Simulation summary

Q: What does DFT (r2SCAN) give for Ir5ZrSc4 (P4/mmm)?
A: The density of states at the Fermi level with spin-orbit coupling is 0.34 per eV per atom and the E_coh (SOC) is 6.41 eV per atom.